Simulation summary

1. gadolinium oxide bromide (P4/nmm, #129): r2SCAN+rVV10 volume 20.3 Å³/atom
2. O<sub>4</sub>Rb<sub>4</sub>Rh (C2/m, #12): DFT (LDA) volume 19.4 Å³/atom
3. AsLa<sub>2</sub>P<sub>4</sub>Sc<sub>3</sub> (Imm2, #44), +2.4% (010) biaxial strain: hybrid DFT (HSE06) volume 23.6 Å³/atom
4. AuCuSi<sub>2</sub>Sr (I-4m2, #119), under uniaxial strain of +1.6% in the [001] direction: DFT (PBEsol) volume 18.2 Å³/atom
5. Au<sub>4</sub>SbSn (C2/m, #12): PET-OMAD-S (machine-learned potential) volume 20.4 Å³/atom
6. CaIn<sub>2</sub>Rh (Cmcm, #63): DFT (r2SCAN) volume 22.2 Å³/atom
7. Cu<sub>4</sub>SSb<sub>4</sub>Se<sub>3</sub>Te<sub>4</sub> (Pm, #6), -1% (001) biaxial strain: MACE-MPA-0+D3(BJ) (machine-learned potential) volume 24.2 Å³/atom
8. Sr3Cu11 (Immm): DFT (r2SCAN) volume 18.0 Å³/atom
9. Si<sub>6</sub>VW<sub>2</sub> (Immm, #71), under uniaxial strain of +1.6% in the [100] direction: MACE-MPA-0 (machine-learned potential) volume 13.4 Å³/atom
10. Tb5Mg24 (I-43m): DFT (r2SCAN) volume 24.6 Å³/atom
11. BaLaP<sub>2</sub>Pd<sub>2</sub> (P-3m1, #164), under an applied pressure of 3 GPa: MS0 volume 21.9 Å³/atom
12. Cd<sub>2</sub>GaNaO<sub>4</sub> (I-42m, #121): optB88-vdW volume 15.0 Å³/atom